{"compound": "tetragonal VCr2Mn", "space_group": "I4/mmm, tetragonal", "method": "PET-OMat-S (machine-learned potential)", "conventional cell volume (Z = 4) [Å³]": 187.2, "volume per atom [Å³]": 11.70}